Computed values

With DFT-r2SCAN, we obtain for tetragonal Al2WO6 (space group P4_2/mnm) (at 600 K) a cubic anharmonic force as a percentage of the harmonic force at classical thermal displacements of 18, a percentage contribution of four-phonon processes to the scattering of heat-carrying phonons of 7 and a Wigner coherence term as a percentage of total κL of 14.
Calculations on double perovskite Sr2TmSbO6 (at 300 K) with DFT-r2SCAN yield a cubic anharmonic force as a percentage of the harmonic force at classical thermal displacements of 14, a percentage contribution of four-phonon processes to the scattering of heat-carrying phonons of 9 and a Wigner coherence term as a percentage of total κL of 11.
Calculations on ScAsO3 (space group R3m) (at 300 K) with DFT-r2SCAN yield a cubic anharmonic force as a percentage of the harmonic force at classical thermal displacements of 14, a percentage contribution of four-phonon processes to the scattering of heat-carrying phonons of 8 and a Wigner coherence term as a percentage of total κL of 1.
With r²SCAN+rVV10, we obtain for trigonal RhSF (space group P3m1) (at 300 K) a cubic anharmonic force as a percentage of the harmonic force at classical thermal displacements of 15, a percentage contribution of four-phonon processes to the scattering of heat-carrying phonons of 5 and a Wigner coherence term as a percentage of total κL of 0.00.
With DFT-r2SCAN, we obtain for orthorhombic Sr4AlRuO8 (space group Cmmm) (at 600 K) a cubic anharmonic force as a percentage of the harmonic force at classical thermal displacements of 19, a percentage contribution of four-phonon processes to the scattering of heat-carrying phonons of 13 and a Wigner coherence term as a percentage of total κL of 16.
With DFT-r2SCAN, we obtain for monoclinic La2ScInO6 (space group P2_1/c) (at 600 K) a cubic anharmonic force as a percentage of the harmonic force at classical thermal displacements of 22, a percentage contribution of four-phonon processes to the scattering of heat-carrying phonons of 13 and a Wigner coherence term as a percentage of total κL of 26.
Calculations on trigonal BiGeSbO6 (space group P312) (at 600 K) with DFT-r2SCAN yield a cubic anharmonic force as a percentage of the harmonic force at classical thermal displacements of 19, a percentage contribution of four-phonon processes to the scattering of heat-carrying phonons of 14 and a Wigner coherence term as a percentage of total κL of 15.
With DFT-r2SCAN, we obtain for ZrCuSiAs-type LaMnAsO (at 300 K) a cubic anharmonic force as a percentage of the harmonic force at classical thermal displacements of 17, a percentage contribution of four-phonon processes to the scattering of heat-carrying phonons of 6 and a Wigner coherence term as a percentage of total κL of 1.
Calculations on hexagonal yttrium oxycyanamide (space group P6_3/mmc) (at 300 K) with DFT-r2SCAN yield a cubic anharmonic force as a percentage of the harmonic force at classical thermal displacements of 15, a percentage contribution of four-phonon processes to the scattering of heat-carrying phonons of 15 and a Wigner coherence term as a percentage of total κL of 4.
With r²SCAN+U, we obtain for Mn2FeF6 (space group P42/mnm) (at 300 K) a cubic anharmonic force as a percentage of the harmonic force at classical thermal displacements of 24, a percentage contribution of four-phonon processes to the scattering of heat-carrying phonons of 16 and a Wigner coherence term as a percentage of total κL of 13.
Calculations on monoclinic CuMgAs2O7 (space group P2_1/c) (at 300 K) with DFT-r2SCAN yield a cubic anharmonic force as a percentage of the harmonic force at classical thermal displacements of 16, a percentage contribution of four-phonon processes to the scattering of heat-carrying phonons of 23 and a Wigner coherence term as a percentage of total κL of 29.
With DFT-r2SCAN, we obtain for beta-manganese sulfide (space group F-43m) (at 300 K) a cubic anharmonic force as a percentage of the harmonic force at classical thermal displacements of 24, a percentage contribution of four-phonon processes to the scattering of heat-carrying phonons of 35 and a Wigner coherence term as a percentage of total κL of 1.
With r²SCAN+rVV10, we obtain for orthorhombic Mg2MnSe3 (space group Imm2) (at 300 K) a cubic anharmonic force as a percentage of the harmonic force at classical thermal displacements of 22, a percentage contribution of four-phonon processes to the scattering of heat-carrying phonons of 18 and a Wigner coherence term as a percentage of total κL of 1.
With DFT-r2SCAN, we obtain for monoclinic yttrium oxide (space group C2/m) (at 300 K) a cubic anharmonic force as a percentage of the harmonic force at classical thermal displacements of 14, a percentage contribution of four-phonon processes to the scattering of heat-carrying phonons of 11 and a Wigner coherence term as a percentage of total κL of 13.
Calculations on trigonal barium zinc niobate (space group P-3m1) (at 300 K) with DFT-r2SCAN yield a cubic anharmonic force as a percentage of the harmonic force at classical thermal displacements of 14, a percentage contribution of four-phonon processes to the scattering of heat-carrying phonons of 9 and a Wigner coherence term as a percentage of total κL of 14.
Calculations on hexagonal Ce3AgSiS7 (space group P6_3) (at 300 K) with DFT-r2SCAN yield a cubic anharmonic force as a percentage of the harmonic force at classical thermal displacements of 18, a percentage contribution of four-phonon processes to the scattering of heat-carrying phonons of 9 and a Wigner coherence term as a percentage of total κL of 12.